Simulation summary

AlB2-type lutetium diboride; DFT (PBE); density ρ: 9.75 g cm⁻³; energy above the lowest-energy combination of other phases: -151 meV/atom; E_coh per atom: 6.24 eV per atom; N(EF): 0.29 per eV per atom; vs experiment: density 9.76 g/cm³ (AlB2 type, calculated from lattice constants)
tetragonal CuIr₂Zr (P4/mmm, tetragonal); r2SCAN meta-GGA; volume per atom: 15.0 Å3/atom
tetragonal AlBO₄Zn (I4̄, tetragonal); a calculation of effective masses (r2SCAN on HSE06's structure, without spin-orbit coupling); ⟨mh*⟩: 9.14 m_0; conduction-band density of states effective mass: 0.45 m_0; smallest principal value of the conduction-band effective mass tensor: 0.45 m_0; maximum directional electron effective mass: 0.47 m_0; vertical energy gap from the conduction band edge to the next band up: 3.64 eV; hole DOS mass: 26.95 m_0
tetragonal ordered Zr₀.₅Hf₀.₅O₂ (I4₁/a, tetragonal); DFT (PBEsol); electron band mass: 0.80 m_0
Ruddlesden-Popper barium orthoplumbate; DFT (PBE); E_f: -1.97 eV per atom
monoclinic Br₂ClSb (Cc, monoclinic); PBE+D3; E_f: -0.70 eV per atom
rhombohedral Cd₂O₆SbY (R3, rhombohedral); r2SCAN meta-GGA; calculated direct band gap: 2.50 eV
orthorhombic Cu₂IrOsZn₄ (Amm2, orthorhombic); r2SCAN meta-GGA; density ρ: 12.29 g cm⁻³; E_coh per atom: 3.65 eV per atom; N(EF): 0.32 per eV per atom